First-principles data

Task: estimate the r2SCAN meta-GGA result for Nb2IrAl3 [P63/mmc].
Answer: cell volume (12 atoms) 185.4 Å³ and volume per atom 15.45 Å³

Q: What does r2SCAN meta-GGA give for SrGeV2O8 [#147]?
A: The cell volume (Z = 1) is 162.3 Å³.

Q: What does DFT (PBEsol) give for Cu3SbSe4 [#25]?
A: The cell volume is 178.6 Å³ and the number of formula units Z is 1.

Task: estimate the r2SCAN meta-GGA result for Nb5Sn2Ge [#140].
Answer: cell volume 586.6 Å³ and number of formula units Z 4

Task: estimate the MACE-MPA-0 (machine-learned potential) result for B20 NiSi [P213].
Answer: cell volume 89.62 Å³ and number of atoms in the cell 8

Q: What does HISS give for CrAu4 [#12]?
A: The cell volume (10 atoms) is 172.9 Å³.

Task: estimate the MACE-MPA-0 (machine-learned potential) result for GaAl3N2As2 [#1] (remark: doubtful: it relaxed to a cell whose proportions differ from the given one's by over 8%).
Answer: cell volume 127.5 Å³, number of formula units Z 1 and volume per atom 15.93 Å³

Q: What does r2SCAN meta-GGA give for magnesium fluorozirconate [#63]?
A: The cell volume is 553.9 Å³, the number of formula units Z is 4 and the volume per atom is 17.31 Å³.